DFT results

[DFT-r2SCAN] scheelite-type cesium pertechnetate (space group I4_1/a): electron mass (in the ab plane) = 3.9 m_e, electron mass (along c) = 8.5 m_e
[DFT-r2SCAN] cubic dititanium carbide: volume = 13.3 Å³ per atom